Computed values

Compound  Symmetry  System  Functional  Average volume per atom [Å^3/atom]
Ag<sub>5</sub>Au<sub>2</sub>  C2/m  (100) biaxial strain, ε = -2%  EAM (force field)  17